Mn2Ga3 (P-3m1), no spin
functional: DFT-r2SCAN
remark: doubtful: it includes the strain energy of another functional's geometry
ΔE vs. FM start: 698.8 meV per Mn atom

Pd8Mn (I4/mmm), spins alternating (001) planes
functional: DFT-PBEsol
remark: doubtful: the k-mesh, or the interpolation on it, may be too coarse
ΔE vs. FM start: -38.69 meV per Mn atom